{"compound": "MgPd2Sn", "space_group": "Fm-3m", "method": "HSE06", "computed Eg [eV]": 0.00}
{"compound": "Cd2HgTe3", "space_group": "No. 36", "method": "r²SCAN+rVV10", "hole effective mass along b [m₀]": 0.69, "hole effective mass along [100] [m₀]": 0.69, "mh* along c [m₀]": 1.0}
{"compound": "C18H12N4O4", "space_group": "No. 2", "method": "r²SCAN+rVV10 shifted to the HSE06 gap", "absorption threshold for vertical transitions at α = 1 μm⁻¹ [eV]": 4.07, "computed absorption onset energy minus bandgap [eV]": 0.03, "absorption threshold for vertical transitions at α = 10 μm⁻¹ [eV]": 4.27, "α_direct at λ = 589 nm [per μm]": 0.00, "theoretical maximum power conversion efficiency of a 0.5 μm thick solar cell from direct absorption [%]": 0.0}
{"compound": "In4CdP4S", "space_group": "No. 160", "method": "r²SCAN+rVV10", "mean force-constant self-term for Cd [N/m]": 89, "mean force-constant self-term for In [N/m]": 149, "mean force-constant self-term for P [N/m]": 168, "mean force-constant self-term for S [N/m]": 119}
{"compound": "MnCd2O3", "space_group": "No. 186", "method": "PBEsol", "remark": "not the ground state", "bulk modulus [GPa]": 107}
{"compound": "CdPbS2", "space_group": "No. 166", "method": "r²SCAN + SOC", "hole-band spin splitting [meV]": 0.00, "valence-band spin-splitting coefficient α [eV Å]": 0.00, "conduction band spin-splitting energy [meV]": 0.00, "conduction-band spin-splitting constant α [eV Å]": 0.00}
{"compound": "YScSi", "space_group": "I4/mmm", "method": "MACE-MPA-0 (machine-learned potential)", "remark": "without LO-TO splitting", "ω_max(Γ) [cm-1]": 260}
{"compound": "SiSSe", "space_group": "I212121", "method": "LDA", "computed Eg [eV]": 2.20}
{"compound": "Cs4OBr2", "space_group": "No. 139", "method": "r²SCAN+rVV10", "magnitude of the Br quadrupole coupling constant [MHz]": 21.5, "highest Br NQR frequency [MHz]": 10.8}
{"compound": "MgNi2Sn", "space_group": "Fm-3m", "method": "r2SCAN", "single-crystal elastic constant C11 [GPa]": 164, "single-crystal elastic constant C12 [GPa]": 112, "single-crystal elastic constant C44 [GPa]": 89.0}
{"compound": "SrCoAsO5H", "space_group": "No. 19", "method": "r²SCAN+U", "bulk modulus [GPa]": 89}
{"compound": "Bi2Pd3S2", "space_group": "No. 12", "method": "r2SCAN", "bulk modulus [GPa]": 60}